Computed values

- tetragonal Ag<sub>2</sub>ZnO<sub>4</sub> (space group I4<sub>1</sub>/a, tetragonal): r2SCAN+SOC (remark: The undoped crystal's own electrons and holes change the coefficient by 10 μV/K or more up to 10¹⁹ per cm³ at 900 K, and the second set's often at heavier doping and lower temperature too. Those values, of which some even have their sign reversed, hang on the gap, and on giving electrons and holes the same relaxation time. r2SCAN usually makes a gap too narrow. HSE06 gives these bands a gap of 2.18 eV) undoped Seebeck coefficient at 600 K -131 μV/K, undoped Seebeck coefficient at 900 K -106 μV/K
- chalcopyrite copper indium telluride: HSE06+SOC a-axis Seebeck coefficient α<sub>a</sub> (undoped, T = 600 K) -434 μV/K, a-axis Seebeck coefficient α<sub>a</sub> (undoped, T = 900 K) -278 μV/K, intrinsic c-axis thermopower at 600 K -391 μV/K, intrinsic c-axis thermopower at 900 K -219 μV/K